First-principles data

Crystal & Symmetry & Theory & Result \\
\hline
hexagonal Nb$_{3}$AlC$_{2}$ & P6$_{3}$/mmc & PBEsol & unit-cell volume (Z = 2) 158.1 Å³ \\
tetragonal Hf$_{2}$Pt$_{2}$GaBi & I$\bar{4}$2d & PET-MAD-S 1.6 (machine-learned potential) & cell volume (24 atoms) 503.0 Å³ \\
tetragonal Ac$_{2}$HfN$_{2}$Se$_{2}$ & I4/mmm & r2SCAN+rVV10 & unit-cell volume (Z = 2) 296.7 Å³ \\
monoclinic Y(OH)S & P2$_{1}$/m & r2SCAN & cell volume V 124.2 Å³; number of formula units Z 2; volume per atom 15.52 Å³ \\
orthorhombic BaLaMg$_{10}$ & Pmmm & r2SCAN & unit-cell volume (12 atoms) 332.4 Å³ \\
tetragonal AlSb & P4$_{2}$/mnm & r2SCAN+rVV10 & volume of the conventional unit cell 245.3 Å³; number of formula units Z 4; volume per atom 30.66 Å³ \\
trigonal WNiP$_{8}$ & P$\bar{3}$1c & r2SCAN & unit-cell volume 294.4 Å³; number of atoms in the cell 20 \\
rhombohedral ordered MgS$_{0.25}$Se$_{0.25}$Te$_{0.5}$ & R3m, no. 160 & PBEsol & conventional cell volume (hexagonal axes) 686.0 Å³; number of atoms in the cell 24 \\